First-principles data

Crystal  Space group  Theory  Result
Sn4AuIr3La2  P-4m2, No. 115  DFT-r2SCAN  average QTAIM charge of La 1.64 e; average QTAIM charge of Ir -1.42 e; average QTAIM charge of Au -0.83 e; average QTAIM charge of Sn 0.45 e
RuTi2Si2  C2/m, No. 12  DFT-PBEsol  volume 14.5 A^3/atom
AsN9  P2_1/c, No. 14  Boltzmann equation in the hybrid HSE06+D3  average phonon linewidth as a percentage of frequency at room temperature from a BTE calculation at the HSE06 level 56.50 %
Y4PtAsSe2  P2/m  DFT-r2SCAN  CIELAB lightness L* 58; redness (a*) -7; b* value -9; C* 11